First-principles data

| Formula | Symmetry | Method | Remark | Result | experiment |
|---|---|---|---|---|---|
| amorphous germanium-tellurium-selenium (19 at.% Ge, 63 at.% Te and 18 at.% Se) | - | r2SCAN+rVV10 | a learned potential made the glass | dens. 5.189 g/cm3; modulus of elasticity in tension 17.410 GPa; average coordination number Z 2.473; mean bond distance 2.632 Å; E_form 0.016 eV atom⁻¹ | - |
| α-silicon nitride | - | r2SCAN | - | crystallographic density D_x 3.19 g/cm3; energy relative to competing phases -497 meV/atom; E_coh 6.02 eV atom⁻¹ | density 3.18 g/cm³ (α hexagonal, theoretical density), cohesive energy 3993.2 kJ/mol (α) |
| amorphous Ta22.6La8.4O69 | - | r2SCAN+rVV10 | a learned potential made the glass | mass density ρ_m 7.25 g/cm3 | - |
| WRe4C2N | #187 | r2SCAN | - | crystallographic density D_x 17.90 g/cm3; energy relative to competing phases 96 meV/atom; E_coh 7.36 eV atom⁻¹; DOS(E_F) 0.23 per eV per atom | - |
| Ni2Pt3 | P-3m1 | r2SCAN | - | crystallographic density D_x 16.82 g/cm3; energy relative to competing phases 8 meV/atom; E_coh 5.39 eV atom⁻¹; DOS(E_F) 0.45 per eV per atom | - |
| Sr3Fe2VO9 | P-3m1 | r2SCAN+U | - | crystallographic density D_x 5.44 g/cm3 | - |
| TiB31CN31 | R3m | r2SCAN | - | crystallographic density D_x 3.54 g/cm3; energy relative to competing phases 166 meV/atom; E_coh 6.71 eV atom⁻¹ | - |
| La2Pt3AuZn4 | #115 | r2SCAN | - | crystallographic density D_x 11.2 g/cm3 | - |
| MnN | F-43m | r2SCAN+rVV10 | - | crystallographic density D_x 5.27 g/cm3; energy relative to competing phases 173 meV/atom; E_coh 4.62 eV atom⁻¹; DOS(E_F) 0.70 per eV per atom | - |
| Na6Ba2Mg | C2/m | r2SCAN | - | crystallographic density D_x 1.93 g/cm3; energy relative to competing phases 50 meV/atom; E_coh 1.34 eV atom⁻¹; DOS(E_F) 0.51 per eV per atom | - |
| As3PTe6 | Pm | r2SCAN+D3(BJ) | - | crystallographic density D_x 6.044 g/cm3; unit-cell parameter a 7.000 Å; lattice constant b 4.002 Å; c 10.24 Å; lattice parameter β (conventional cell) 102.0 ° | - |
| BiMg2VO6 | #62 | r2SCAN | - | crystallographic density D_x 5.09 g/cm3; energy relative to competing phases 4 meV/atom; E_coh 5.22 eV atom⁻¹ | BiMg2VO6 (Cmcm): density 5.093 g/cm³ (single crystal, calculated from X-ray cell, single-crystal X-ray diffraction) |
| stillwellite-type BaBAsO5 | - | r2SCAN | - | crystallographic density D_x 4.57 g/cm3; energy relative to competing phases -17 meV/atom; E_coh 5.52 eV atom⁻¹ | - |
| TaTe3 | #63 | optB86b-vdW | - | crystallographic density D_x 8.83 g/cm3; energy relative to competing phases 1 meV/atom; DOS(E_F) 0.47 per eV per atom | - |
| Al7C | P3 | r2SCAN | - | crystallographic density D_x 2.79 g/cm3; energy relative to competing phases 56 meV/atom; E_coh 4.10 eV atom⁻¹; DOS(E_F) 0.28 per eV per atom | - |
| LaTa2O6 | #12 | r2SCAN | - | crystallographic density D_x 7.74 g/cm3; energy relative to competing phases 87 meV/atom; E_coh 7.34 eV atom⁻¹; DOS(E_F) 0.06 per eV per atom | - |